Computed values

DFT-r2SCAN predicts that ScTi5In6 (Immm) has an EFG Vzz (Sc) of 1.41 ×10²¹ V/m², an EFG asymmetry parameter η at the Sc site of 0.33, an absolute value of eQV_zz/h at the scandium nucleus of 7.50 MHz and a highest-frequency Sc NQR line of 1.59 MHz.

DFT-r2SCAN predicts that Rb2Ni2PuS4 (C2/m) has an EFG Vzz (Rb) of -4.22 ×10²¹ V/m², an EFG asymmetry parameter η at the Rb site of 0.11, an absolute value of eQV_zz/h at the rubidium nucleus of 13.6 MHz, a highest-frequency Rb NQR line of 6.83 MHz, an EFG Vzz (Ni) of 5.02 ×10²¹ V/m² and an EFG asymmetry parameter η at the Ni site of 0.09.

DFT-r2SCAN gives Sn2GeF6 (P-1) an EFG Vzz (Ge) of -17.4 ×10²¹ V/m², an EFG asymmetry parameter η at the Ge site of 0.19, an absolute value of eQV_zz/h at the germanium nucleus of 82.4 MHz and a highest-frequency Ge NQR line of 13.7 MHz.

DFT-r2SCAN predicts that Zr4SnN2S (P-6m2) has an EFG Vzz (S) of 3.58 ×10²¹ V/m², an EFG asymmetry parameter η at the S site of 0.00, an absolute value of eQV_zz/h at the sulfur nucleus of 6.01 MHz and a highest-frequency S NQR line of 3.01 MHz.

r²SCAN+U gives W2(PO4)3 (R-3) an EFG Vzz (P) of 2.10 ×10²¹ V/m² and an EFG asymmetry parameter η at the P site of 0.52.

r²SCAN+rVV10 gives BaTiSe2S (P4/mmm) an EFG Vzz (Ba) of -0.53 ×10²¹ V/m², an EFG asymmetry parameter η at the Ba site of 0.00, an absolute value of eQV_zz/h at the barium nucleus of 3.02 MHz, a highest-frequency Ba NQR line of 1.51 MHz, an EFG Vzz (Ti) of -3.34 ×10²¹ V/m² and an EFG asymmetry parameter η at the Ti site of 0.00.

DFT-r2SCAN gives MgAg6In (Amm2) an EFG Vzz (Mg) of -0.26 ×10²¹ V/m², an EFG asymmetry parameter η at the Mg site of 0.52, an absolute value of eQV_zz/h at the magnesium nucleus of 1.24 MHz, a highest-frequency Mg NQR line of 0.356 MHz, an EFG Vzz (In) of 0.70 ×10²¹ V/m² and an EFG asymmetry parameter η at the In site of 0.28.

r²SCAN+rVV10 predicts that CdC10N2H8I2 (Cmmm) has an EFG Vzz (N) of -6.73 ×10²¹ V/m², an EFG asymmetry parameter η at the N site of 0.22, an absolute value of eQV_zz/h at the nitrogen nucleus of 3.33 MHz, a highest-frequency N NQR line of 2.68 MHz, an EFG Vzz (Cd) of -8.98 ×10²¹ V/m² and an EFG asymmetry parameter η at the Cd site of 0.11.